Computed values

r2SCAN with HSE06 band edges gives an O vacancy (VO) in orthorhombic BaNiO2 (Cmcm) a zero phonon line (electron capture at charge +1) of 1.43 eV, a relaxation energy (electron capture at charge +1) of 0.39 eV, an emission peak if radiative (electron capture at charge +1) of 1.04 eV and an emission width at 300 K (electron capture at charge +1) of 0.33 eV.
r2SCAN with HSE06 band edges gives an Al antisite on the Ca site (AlCa) in tetragonal Ca3Al2O6 (I4/mmm) (Wyck. 2a, frac. coords. 0 0 0) a zero phonon line (hole capture at charge 0) of 3.70 eV, a relaxation energy (hole capture at charge 0) of 1.31 eV, a mean phonon energy (hole capture at charge 0) of 72 meV, a lower bound on the Huang Rhys factor (hole capture at charge 0) of 18.0, a classical barrier to nonradiative capture (hole capture at charge 0) of 1.10 eV and an emission peak if radiative (hole capture at charge 0) of 2.40 eV.
r2SCAN with HSE06 band edges predicts that a Co-on-Re substitution (CoRe) in monoclinic Rb2Na3ReO6 (C2/m) (remark: further charges may be stable) has a zero phonon line (electron capture at charge +1) of 1.97 eV, a relaxation energy (electron capture at charge +1) of 0.71 eV, a mean phonon energy (electron capture at charge +1) of 98 meV, a classical barrier to nonradiative capture (electron capture at charge +1) of 0.56 eV, an emission peak if radiative (electron capture at charge +1) of 1.26 eV and an emission width at 300 K (electron capture at charge +1) of 0.63 eV.
r2SCAN+rVV10 with HSE06 band edges predicts that an O-on-Bi substitution (OBi) in cubic La3Au3Bi4 (I-43d) has a zero phonon line (electron capture at charge 0) of 0.50 eV, a relaxation energy (electron capture at charge 0) of 0.08 eV, an emission peak if radiative (electron capture at charge 0) of 0.43 eV and an emission width at 300 K (electron capture at charge 0) of 0.15 eV.
r2SCAN with HSE06 band edges predicts that an O vacancy (Vac_O) in monoclinic GaVO4 (C2/m) (Wyck. 4i, x/a = 0.14, y/b = 0, z/c = 1.0) has a zero phonon line (hole capture at charge +1) of 2.50 eV, a relaxation energy (hole capture at charge +1) of 0.65 eV, a mean phonon energy (hole capture at charge +1) of 87 meV, a lower bound on the Huang Rhys factor (hole capture at charge +1) of 7.5, a classical barrier to nonradiative capture (hole capture at charge +1) of 1.32 eV and an emission peak if radiative (hole capture at charge +1) of 1.85 eV.
r2SCAN with HSE06 band edges gives a Sb-on-Ge substitution (SbGe) in α-cristobalite GeO2 (P4_12_12) a zero phonon line (hole capture at charge 0) of 3.59 eV, a relaxation energy (hole capture at charge 0) of 1.35 eV, a mean phonon energy (hole capture at charge 0) of 64 meV, a lower bound on the Huang Rhys factor (hole capture at charge 0) of 21.1, a classical barrier to nonradiative capture (hole capture at charge 0) of 0.94 eV and an emission peak if radiative (hole capture at charge 0) of 2.24 eV.
r2SCAN with HSE06 band edges predicts that an Al-on-Ge substitution (AlGe) in triclinic CaZrGeO5 (P-1) has a zero phonon line (electron capture at charge 0) of 4.34 eV, a relaxation energy (electron capture at charge 0) of 1.52 eV, a mean phonon energy (electron capture at charge 0) of 56 meV, a lower bound on the Huang Rhys factor (electron capture at charge 0) of 27.1, a classical barrier to nonradiative capture (electron capture at charge 0) of 1.31 eV and an emission peak if radiative (electron capture at charge 0) of 2.82 eV.
r2SCAN+rVV10 with HSE06 band edges predicts that I on Te's site in pyrite-type MgTe2 (Pa-3) has a zero phonon line (hole capture at charge -1) of 1.16 eV, a relaxation energy (hole capture at charge -1) of 0.27 eV, a mean phonon energy (hole capture at charge -1) of 19 meV, a lower bound on the Huang Rhys factor (hole capture at charge -1) of 14.8, a classical barrier to nonradiative capture (hole capture at charge -1) of 0.71 eV and an emission peak if radiative (hole capture at charge -1) of 0.88 eV.
r2SCAN with HSE06 band edges predicts that Mg vacancy in Mg5ZnO6 (C2/m) (site 4g at 0 0.33 0) (remark: further charges may be stable) has a zero phonon line (electron capture at charge -1) of 3.84 eV, a relaxation energy (electron capture at charge -1) of 0.88 eV, a mean phonon energy (electron capture at charge -1) of 73 meV, a lower bound on the Huang Rhys factor (electron capture at charge -1) of 12.0, a classical barrier to nonradiative capture (electron capture at charge -1) of 2.48 eV and an emission peak if radiative (electron capture at charge -1) of 2.96 eV.
hybrid DFT (HSE06) gives a Cu-on-Sr substitution (CuSr) in cubic SrTiO3 (Pm-3m) (remark: The perfect crystal gains by a distortion that a defect or a carrier set off in another calculation, so it is probably unstable at 0 K, and these numbers are for the undistorted form) a zero phonon line (electron capture at charge +1) of 2.39 eV, a relaxation energy (electron capture at charge +1) of 1.13 eV, a mean phonon energy (electron capture at charge +1) of 75 meV, a lower bound on the Huang Rhys factor (electron capture at charge +1) of 15.2, a classical barrier to nonradiative capture (electron capture at charge +1) of 0.35 eV and an emission peak if radiative (electron capture at charge +1) of 1.25 eV.
r2SCAN+rVV10 with HSE06 band edges predicts that a Sb-on-Se substitution (SbSe) in monoclinic Sr2Ge2Se5 (P2_1/c) (Wyckoff position 4e at (0.1, 0.09, 0.94)) has a zero phonon line (hole capture at charge -1) of 1.20 eV, a relaxation energy (hole capture at charge -1) of 0.29 eV, a mean phonon energy (hole capture at charge -1) of 20 meV, a lower bound on the Huang Rhys factor (hole capture at charge -1) of 14.6, a classical barrier to nonradiative capture (hole capture at charge -1) of 0.72 eV and an emission peak if radiative (hole capture at charge -1) of 0.91 eV.
r2SCAN with HSE06 band edges predicts that a Cl-on-O substitution (ClO) in monoclinic La2Si2O7 (C2/m) (Wyckoff position 8j (0.23, 0.14, 0.23)) has a zero phonon line (hole capture at charge -1) of 4.31 eV, a relaxation energy (hole capture at charge -1) of 1.34 eV, a mean phonon energy (hole capture at charge -1) of 70 meV, a lower bound on the Huang Rhys factor (hole capture at charge -1) of 19.1, a classical barrier to nonradiative capture (hole capture at charge -1) of 1.63 eV and an emission peak if radiative (hole capture at charge -1) of 2.96 eV.
r2SCAN+rVV10 with HSE06 band edges gives a S-on-Cl substitution (SCl) in monoclinic NbSeCl3 (P2/c) (at (x, y, z) = (0.25, 0.05, 0.8), Wyckoff 4g) a zero phonon line (hole capture at charge -1) of 0.96 eV, a relaxation energy (hole capture at charge -1) of 0.33 eV and an emission peak if radiative (hole capture at charge -1) of 0.63 eV.
r2SCAN with HSE06 band edges predicts that a Mg-on-Ga substitution (MgGa) in monoclinic Ba4Ga2O7 (P2_1/c) (Wyckoff position 4e at (0.07, 0.07, 0.2)) has a zero phonon line (electron capture at charge 0) of 3.83 eV, a relaxation energy (electron capture at charge 0) of 1.39 eV, a mean phonon energy (electron capture at charge 0) of 45 meV, a lower bound on the Huang Rhys factor (electron capture at charge 0) of 30.9, a classical barrier to nonradiative capture (electron capture at charge 0) of 1.07 eV and an emission peak if radiative (electron capture at charge 0) of 2.44 eV.
r2SCAN with HSE06 band edges gives an O vacancy (VO) in triclinic SrSc2(SeO3)4 (P-1) (Wyck. 2i, x/a = 0.15, y/b = 0.65, z/c = 0.9) (remark: further charges may be stable) a zero phonon line (electron capture at charge +1) of 3.14 eV, a relaxation energy (electron capture at charge +1) of 0.97 eV, a mean phonon energy (electron capture at charge +1) of 77 meV, a lower bound on the Huang Rhys factor (electron capture at charge +1) of 12.7, a classical barrier to nonradiative capture (electron capture at charge +1) of 1.20 eV and an emission peak if radiative (electron capture at charge +1) of 2.17 eV.
r2SCAN with HSE06 band edges predicts that a W vacancy (VW) in monoclinic YWN3 (C2/c) (remark: further charges may be stable) has a zero phonon line (electron capture at charge +2) of 1.69 eV and a classical barrier to nonradiative capture (electron capture at charge +2) of 0.13 eV.
r2SCAN with HSE06 band edges gives Cl on O's site in gamma-Ca2SiO4 (Pnma) (site 8d at 0.16 0.56 0.3) a zero phonon line (hole capture at charge -1) of 4.55 eV, a relaxation energy (hole capture at charge -1) of 1.47 eV, a mean phonon energy (hole capture at charge -1) of 67 meV, a lower bound on the Huang Rhys factor (hole capture at charge -1) of 22.0, a classical barrier to nonradiative capture (hole capture at charge -1) of 1.62 eV and an emission peak if radiative (hole capture at charge -1) of 3.09 eV.
r2SCAN+rVV10 with HSE06 band edges predicts that a S antisite on the Sb site (SSb) in triclinic RbSbS2 (P-1) (Wyck. 2i, x/a = 0.31, y/b = 0.42, z/c = 0.85) has a zero phonon line (electron capture at charge 0) of 1.62 eV, a relaxation energy (electron capture at charge 0) of 0.43 eV, a mean phonon energy (electron capture at charge 0) of 40 meV, a lower bound on the Huang Rhys factor (electron capture at charge 0) of 10.8, a classical barrier to nonradiative capture (electron capture at charge 0) of 0.82 eV and an emission peak if radiative (electron capture at charge 0) of 1.19 eV.
hybrid DFT (HSE06) gives a H-on-O substitution (HO) in rutile (TiO2) (remark: further charges may be stable) a zero phonon line (hole capture at charge 0) of 3.06 eV, a relaxation energy (hole capture at charge 0) of 0.96 eV, a mean phonon energy (hole capture at charge 0) of 85 meV, a lower bound on the Huang Rhys factor (hole capture at charge 0) of 11.3, a classical barrier to nonradiative capture (hole capture at charge 0) of 1.15 eV and an emission peak if radiative (hole capture at charge 0) of 2.10 eV.
r2SCAN with HSE06 band edges predicts that a Zr-on-Pr substitution (ZrPr) in monoclinic Pr2(HPO3)3·H2O (P2_1/c) (Wyckoff position 4e at (0.09, 0.21, 0.46)) has a zero phonon line (hole capture at charge 0) of 5.07 eV, a relaxation energy (hole capture at charge 0) of 1.24 eV, a mean phonon energy (hole capture at charge 0) of 77 meV, a classical barrier to nonradiative capture (hole capture at charge 0) of 2.94 eV, an emission peak if radiative (hole capture at charge 0) of 3.83 eV and an emission width at 300 K (hole capture at charge 0) of 0.77 eV.
r2SCAN+rVV10 with HSE06 band edges gives a Co-on-Sn substitution (CoSn) in hexagonal La3CuSnSe7 (P6_3) a zero phonon line (electron capture at charge -1) of 1.26 eV, a relaxation energy (electron capture at charge -1) of 0.28 eV, a mean phonon energy (electron capture at charge -1) of 19 meV, a lower bound on the Huang Rhys factor (electron capture at charge -1) of 14.5, a classical barrier to nonradiative capture (electron capture at charge -1) of 0.88 eV and an emission peak if radiative (electron capture at charge -1) of 0.98 eV.
r2SCAN+rVV10 with HSE06 band edges predicts that a Hg vacancy (VHg) in tetragonal CsLiHgTe2 (I-4m2) (remark: further charges may be stable) has a zero phonon line (electron capture at charge -1) of 0.75 eV, a relaxation energy (electron capture at charge -1) of 0.52 eV, a mean phonon energy (electron capture at charge -1) of 16 meV, a lower bound on the Huang Rhys factor (electron capture at charge -1) of 33.4 and a classical barrier to nonradiative capture (electron capture at charge -1) of 0.03 eV.
r2SCAN with HSE06 band edges gives a N-on-O substitution (NO) in trigonal Ba3CdTa2O9 (P-3m1) (Wyckoff position 3e at (0.5, 0, 0)) (remark: further charges may be stable) a zero phonon line (electron capture at charge 0) of 3.16 eV, a relaxation energy (electron capture at charge 0) of 1.19 eV, a mean phonon energy (electron capture at charge 0) of 50 meV, a lower bound on the Huang Rhys factor (electron capture at charge 0) of 23.6 and an emission peak if radiative (electron capture at charge 0) of 1.97 eV.
r2SCAN with HSE06 band edges gives Cl on O's site in SnTa2O6 (C2/c) (site 8f at 0.07 0.08 0.59) a zero phonon line (hole capture at charge 0) of 2.56 eV, a relaxation energy (hole capture at charge 0) of 0.81 eV, a mean phonon energy (hole capture at charge 0) of 74 meV, a lower bound on the Huang Rhys factor (hole capture at charge 0) of 10.9, a classical barrier to nonradiative capture (hole capture at charge 0) of 0.95 eV and an emission peak if radiative (hole capture at charge 0) of 1.75 eV.
r2SCAN with HSE06 band edges predicts that Cl in an interstitial position (Cl_i) in hexagonal La2O3 has a zero phonon line (electron capture at charge 0) of 3.15 eV, a relaxation energy (electron capture at charge 0) of 1.70 eV, an emission peak if radiative (electron capture at charge 0) of 1.45 eV and an emission width at 300 K (electron capture at charge 0) of 0.83 eV.
r2SCAN+rVV10 with HSE06 band edges predicts that interstitial Te (Te_i) in trigonal ordered MgTe0.5S0.5 (P3m1) has a zero phonon line (hole capture at charge -1) of 1.52 eV and a classical barrier to nonradiative capture (hole capture at charge -1) of 0.01 eV.
r2SCAN with HSE06 band edges predicts that a Bi antisite on the Ti site (BiTi) in α-Bi2Ti4O11 (Wyckoff site 8f, x = 0.15, y = 0.26, z = 0.02) has a zero phonon line (hole capture at charge 0) of 2.18 eV, a relaxation energy (hole capture at charge 0) of 1.21 eV, a mean phonon energy (hole capture at charge 0) of 47 meV, a classical barrier to nonradiative capture (hole capture at charge 0) of 0.20 eV, an emission peak if radiative (hole capture at charge 0) of 0.98 eV and an emission width at 300 K (hole capture at charge 0) of 0.66 eV.
r2SCAN with HSE06 band edges gives a Ga antisite on the Ag site (GaAg) in chalcopyrite AgGaS2 (I-42d) (remark: further charges may be stable) a zero phonon line (hole capture at charge +1) of 1.36 eV, a relaxation energy (hole capture at charge +1) of 0.70 eV, a mean phonon energy (hole capture at charge +1) of 28 meV, a lower bound on the Huang Rhys factor (hole capture at charge +1) of 24.8, a classical barrier to nonradiative capture (hole capture at charge +1) of 0.16 eV and an emission peak if radiative (hole capture at charge +1) of 0.66 eV.
r2SCAN with HSE06 band edges gives a Zn antisite on the P site (ZnP) in trigonal Mg2ZnP2 (P3m1) (Wyck. 1a, frac. coords. 0 0 0.61) (remark: further charges may be stable) a zero phonon line (electron capture at charge +1) of 0.85 eV, a relaxation energy (electron capture at charge +1) of 0.38 eV, a mean phonon energy (electron capture at charge +1) of 23 meV, a lower bound on the Huang Rhys factor (electron capture at charge +1) of 16.5, a classical barrier to nonradiative capture (electron capture at charge +1) of 0.14 eV and an emission peak if radiative (electron capture at charge +1) of 0.47 eV.
r2SCAN+rVV10 with HSE06 band edges gives a S vacancy (VS) in monoclinic Ba2TiS4 (P2_1/m) (4f position, fractional coordinates -0.01, 0.01, 0.72) (remark: further charges may be stable) a zero phonon line (electron capture at charge +2) of 1.78 eV, a relaxation energy (electron capture at charge +2) of 0.88 eV, an emission peak if radiative (electron capture at charge +2) of 0.89 eV and an emission width at 300 K (electron capture at charge +2) of 0.51 eV.
r2SCAN+rVV10 with HSE06 band edges predicts that a N-on-O substitution (NO) in triclinic C19H13BrO3S (P-1) (Wyck. 2i, x/a = 0.28, y/b = 0.72, z/c = 0.01) has a zero phonon line (electron capture at charge 0) of 2.03 eV, a relaxation energy (electron capture at charge 0) of 0.23 eV, a mean phonon energy (electron capture at charge 0) of 119 meV, a classical barrier to nonradiative capture (electron capture at charge 0) of 3.52 eV, an emission peak if radiative (electron capture at charge 0) of 1.80 eV and an emission width at 300 K (electron capture at charge 0) of 0.39 eV.
r2SCAN with HSE06 band edges gives a F-on-O substitution (FO) in monoclinic BaHI3O9 (P2_1/c) (Wyckoff position 4e at (0.34, 0.7, 0.74)) a zero phonon line (hole capture at charge -1) of 2.45 eV, a relaxation energy (hole capture at charge -1) of 1.03 eV, an emission peak if radiative (hole capture at charge -1) of 1.42 eV and an emission width at 300 K (hole capture at charge -1) of 0.63 eV.